First-principles data

| compound | space group | method | unit cell volume (Z = 2) [Å³] |
|---|---|---|---|
| CsPd4As2 | Cmmm | r2SCAN | 309.1 |